First-principles data

r²SCAN run on ScPt2Zn (Fm-3m, no. 225) finished: crystal density = 13.11 g/cm³, energy above the lowest-energy combination of other phases = 62 meV per atom, cohesive energy = 5.20 eV atom⁻¹, electronic DOS g(EF) = 0.45 per eV per atom
r²SCAN+rVV10 run on PbGeS2 (R3m, no. 160) finished: formation energy per atom = -0.39 eV atom⁻¹
r²SCAN run on Sc3AsTe2 (C2/m, no. 12) finished: C11 = 128 GPa, C12 = 39.2 GPa, C13 = 48.4 GPa, C22 = 129 GPa, C23 = 49.5 GPa, C33 = 119 GPa
r²SCAN run on Pd7Ga3 (C2/m, no. 12) finished: formation energy per atom = -0.59 eV atom⁻¹